Computed values

HSE (33% exact exchange) defect and phase energies in mass action predicts that ZnTe containing 10^17.9 P atoms/cm³, grown at 700 °C and anion richness 0.3 (0 = anion-poor, 1 = anion-rich) has a chemical-potential supersaturation of -0.380 eV.